{"formula": "C7H4OBr2", "sg": "P21/m", "xc": "r2SCAN+rVV10 shifted to the HSE06 gap", "theoretical absorption threshold measured from the band-gap energy [eV]": 0.48, "direct absorption onset at α = 10 μm⁻¹ [eV]": 3.24, "direct absorption coefficient at 589 nm [per μm]": 0.00, "ideal solar conversion efficiency of a 0.5 micron thick PV cell without phonon-assisted absorption [%]": 3.9}
{"formula": "KAl2Br8", "sg": "P-1", "xc": "r2SCAN+rVV10 shifted to the HSE06 gap", "theoretical absorption threshold measured from the band-gap energy [eV]": 0.03, "direct absorption onset at α = 10 μm⁻¹ [eV]": 3.58, "direct absorption coefficient at 589 nm [per μm]": 6.9, "ideal solar conversion efficiency of a 0.5 micron thick PV cell without phonon-assisted absorption [%]": 28.9}
{"formula": "scandium tin molybdenum oxide ScSnMoO6", "sg": "P42nm", "xc": "r2SCAN+U shifted to the HSE06 gap", "theoretical absorption threshold measured from the band-gap energy [eV]": 0.04, "direct absorption onset at α = 10 μm⁻¹ [eV]": 3.55, "direct absorption coefficient at 589 nm [per μm]": 0.00, "ideal solar conversion efficiency of a 0.5 micron thick PV cell without phonon-assisted absorption [%]": 11.6}
{"formula": "Sc3BSe6", "sg": "Cmc21", "xc": "r2SCAN shifted to the HSE06 gap", "theoretical absorption threshold measured from the band-gap energy [eV]": 0.21, "direct absorption onset at α = 10 μm⁻¹ [eV]": 2.66, "direct absorption coefficient at 589 nm [per μm]": 0.90, "ideal solar conversion efficiency of a 0.5 micron thick PV cell without phonon-assisted absorption [%]": 19.0}
{"formula": "In2Te2Se", "sg": "Cc", "xc": "r2SCAN+rVV10 shifted to the HSE06 gap", "theoretical absorption threshold measured from the band-gap energy [eV]": 0.09, "direct absorption onset at α = 10 μm⁻¹ [eV]": 2.50, "direct absorption coefficient at 589 nm [per μm]": 3.7, "ideal solar conversion efficiency of a 0.5 micron thick PV cell without phonon-assisted absorption [%]": 25.7}
{"formula": "cerium magnesium nitride CeMgN2", "sg": "Pnma", "xc": "r2SCAN shifted to the HSE06 gap", "theoretical absorption threshold measured from the band-gap energy [eV]": 0.12, "direct absorption onset at α = 10 μm⁻¹ [eV]": 1.95, "direct absorption coefficient at 589 nm [per μm]": 20, "ideal solar conversion efficiency of a 0.5 micron thick PV cell without phonon-assisted absorption [%]": 27.9}
{"formula": "monoclinic MnV2O6", "xc": "r2SCAN+U shifted to the HSE06 gap", "theoretical absorption threshold measured from the band-gap energy [eV]": 0.17, "direct absorption onset at α = 10 μm⁻¹ [eV]": 2.87, "direct absorption coefficient at 589 nm [per μm]": 0.00, "ideal solar conversion efficiency of a 0.5 micron thick PV cell without phonon-assisted absorption [%]": 13.9}
{"formula": "magnesium iron oxide MgFeO3", "sg": "R-3", "xc": "r2SCAN+U shifted to the HSE06 gap", "theoretical absorption threshold measured from the band-gap energy [eV]": 0.08, "direct absorption onset at α = 10 μm⁻¹ [eV]": 1.89, "direct absorption coefficient at 589 nm [per μm]": 34, "ideal solar conversion efficiency of a 0.5 micron thick PV cell without phonon-assisted absorption [%]": 25.2}
{"formula": "cesium magnesium bismuth antimonide CsMg4BiSb2", "sg": "P4/mmm", "xc": "r2SCAN shifted to the HSE06 gap+SOC", "theoretical absorption threshold measured from the band-gap energy [eV]": 0.88, "direct absorption onset at α = 10 μm⁻¹ [eV]": 2.47, "direct absorption coefficient at 589 nm [per μm]": 3.3, "ideal solar conversion efficiency of a 0.5 micron thick PV cell without phonon-assisted absorption [%]": 12.5}
{"formula": "lithium chromium bromide Li6CrBr8", "sg": "I4/mmm", "xc": "r2SCAN+U shifted to the HSE06 gap", "theoretical absorption threshold measured from the band-gap energy [eV]": 0.17, "direct absorption onset at α = 10 μm⁻¹ [eV]": 6.05, "direct absorption coefficient at 589 nm [per μm]": 0.00, "ideal solar conversion efficiency of a 0.5 micron thick PV cell without phonon-assisted absorption [%]": 4.7}
{"formula": "copper manganese scandium selenide CuMnScSe3", "sg": "P21/m", "xc": "r2SCAN shifted to the HSE06 gap", "theoretical absorption threshold measured from the band-gap energy [eV]": 0.62, "direct absorption onset at α = 10 μm⁻¹ [eV]": 2.59, "direct absorption coefficient at 589 nm [per μm]": 2.6, "ideal solar conversion efficiency of a 0.5 micron thick PV cell without phonon-assisted absorption [%]": 16.4}
{"formula": "LuSeAt", "sg": "Pmmn", "xc": "r2SCAN+rVV10 shifted to the HSE06 gap", "theoretical absorption threshold measured from the band-gap energy [eV]": 0.61, "direct absorption onset at α = 10 μm⁻¹ [eV]": 3.50, "direct absorption coefficient at 589 nm [per μm]": 0.00, "ideal solar conversion efficiency of a 0.5 micron thick PV cell without phonon-assisted absorption [%]": 2.5}